- tetragonal Ti3Pt4 [I4/mmm]: DFT (PBEsol) unit-cell volume 217.7 Å³, number of formula units Z 2, volume per atom 15.55 Å³
- trigonal PbHgSeTe [P3m1]: PET-OMAD-S (machine-learned potential) unit-cell volume (Z = 1) 143.4 Å³
- hexagonal SrLi2Al3 [P6/mmm]: HISS unit-cell volume 122.6 Å³, number of atoms in the cell 6
- CrPd9Sn2 [P4/mmm]: DFT (r2SCAN) unit-cell volume (Z = 1) 187.4 Å³
- CsLi2Br3 [Immm]: r2SCAN+rVV10 unit-cell volume (Z = 2) 339.8 Å³
- TiICl2 [C2/m]: r2SCAN+U+rVV10 unit-cell volume (16 atoms) 455.8 Å³
- MgTiPtCu [F-43m]: WC unit-cell volume 238.4 Å³, number of atoms in the cell 16, volume per atom 14.90 Å³
- hexagonal LiCaAs [P63/mmc]: PET-OMat-S (machine-learned potential) unit-cell volume 125.6 Å³, number of formula units Z 2
- CrNi4 [I4/m]: SevenNet-l3i5 (machine-learned potential) unit-cell volume (Z = 2) 109.2 Å³
- rhombohedral InAlO3 [R3]: SevenNet-0 (machine-learned potential) unit-cell volume (hexagonal axes) 335.9 Å³, number of formula units Z 6
- orthorhombic PbSnS2 [Pmm2]: DFT (r2SCAN) unit-cell volume (Z = 1) 104.3 Å³
- trigonal V2IrNi2Si4 [P3m1]: SCAN unit-cell volume (Z = 1) 126.6 Å³, volume per atom 14.07 Å³
- tetragonal Ca3HfZrO7 [I4mm]: DFT (r2SCAN) unit-cell volume 335.8 Å³, number of atoms in the cell 24, volume per atom 13.99 Å³
- tetragonal InAlP2 [P-4m2]: DFT (r2SCAN) unit-cell volume 184.0 Å³, number of atoms in the cell 8, volume per atom 23.00 Å³
- Cu3Au-type Pt3Sn: PET-OMat-S (machine-learned potential) unit-cell volume (Z = 1) 66.89 Å³
- ScCuS2 [P3m1]: DFT (r2SCAN) unit-cell volume 72.69 Å³, number of formula units Z 1
- rhombohedral ScTiCN [R3m]: DFT (r2SCAN) unit-cell volume (hexagonal axes) 129.7 Å³, number of formula units Z 3, volume per atom 10.81 Å³
- tetragonal Ta2ZnAl [I4/mmm]: DFT (LDA) unit-cell volume 124.5 Å³, number of atoms in the cell 8
- monoclinic In2AlGaP2Sb2 [Pm]: DFT (PBEsol) unit-cell volume 214.7 Å³, number of atoms in the cell 8
- MgZnO2 [R-3m]: CHGNet 0.3.0 (machine-learned potential) unit-cell volume (hexagonal axes, 12 atoms) 118.6 Å³
- rhombohedral Ta2W4Mo [R-3m]: PET-OMat-S (machine-learned potential) unit-cell volume (hexagonal axes, Z = 3) 348.9 Å³
- monoclinic Al2GaP2As [Cm]: AM05 unit-cell volume 516.0 Å³, number of formula units Z 4
- monoclinic barium molybdate(VI) [P21/m]: DFT (r2SCAN) unit-cell volume 206.4 Å³, number of formula units Z 2
- In2Si2O7 [Fd-3m]: r2SCAN+D3(BJ)-ATM unit-cell volume 834.8 Å³, number of formula units Z 8, volume per atom 9.486 Å³